TaFeNi2 [P4/mmm] by r2SCAN → hull distance 118 meV atom⁻¹, cohesion energy 5.61 eV atom⁻¹, density of states at the Fermi energy 0.46 per eV per atom, unrenormalized Sommerfeld coefficient γ0 4.32 mJ/(mol K²), density 12.05 g cm⁻³, ΔHf (incl. SOC) -0.136 eV atom⁻¹
In3O4 [Fd-3m] by r2SCAN → hull distance 117 meV atom⁻¹, cohesion energy 4.30 eV atom⁻¹, density of states at the Fermi energy 0.19 per eV per atom, unrenormalized Sommerfeld coefficient γ0 3.08 mJ/(mol K²), density 6.82 g cm⁻³
YGe2 [Cmmm] by r2SCAN → hull distance 44 meV atom⁻¹, cohesion energy 4.60 eV atom⁻¹, density of states at the Fermi energy 0.39 per eV per atom, unrenormalized Sommerfeld coefficient γ0 2.73 mJ/(mol K²), density 6.03 g cm⁻³
MgSn4 [I4/mmm] by r2SCAN → hull distance 131 meV atom⁻¹, cohesion energy 2.90 eV atom⁻¹, density of states at the Fermi energy 0.22 per eV per atom, unrenormalized Sommerfeld coefficient γ0 2.55 mJ/(mol K²), density 5.66 g cm⁻³, ΔHf (incl. SOC) 0.052 eV atom⁻¹
SrZn2P2 (strontium zinc phosphide) [P-3m1] by PET-OMAD-S (machine-learned potential) → entropy (298.15 K) 158.75 J/(mol K)
Hf-Co-Ga compound Hf2Co4Ga3 [C2/m], (001) face, 7.8 Å thick film by PBEsol+DMFT → electronic specific heat coefficient 24.192 mJ/(mol K²)
Sb2OF8 [C2/c] by r²SCAN+rVV10, harmonic, at constant volume → CV(298 K) from r2SCAN harmonic phonons 217 J/(mol K)
Rh-Ni-Al compound Rh5NiAl4 [P4/mmm] by PBEsol+DMFT → electronic specific heat coefficient 28.78 mJ/(mol K²)
CeCrOS2 [C2/m] by r2SCAN → hull distance 0.0 meV atom⁻¹, cohesion energy 5.49 eV atom⁻¹, density of states at the Fermi energy 0.45 per eV per atom, unrenormalized Sommerfeld coefficient γ0 5.30 mJ/(mol K²), density 5.32 g cm⁻³
Nb-Sn compound Nb5Sn [Cmmm] by PBEsol+DMFT → electronic specific heat coefficient 14.706 mJ/(mol K²)
NaIr4S8 (sodium iridium sulfide) [Cm] by r2SCAN → hull distance 0.0 meV atom⁻¹, cohesion energy 4.73 eV atom⁻¹, density of states at the Fermi energy 0.30 per eV per atom, unrenormalized Sommerfeld coefficient γ0 9.1 mJ/(mol K²), density 7.44 g cm⁻³, ΔHf (incl. SOC) -0.636 eV atom⁻¹
kotulskite (PdTe) [P63/mmc], (10-10) surface, 3.6 Å film by PBEsol+DMFT → electronic specific heat coefficient 3.328 mJ/(mol K²)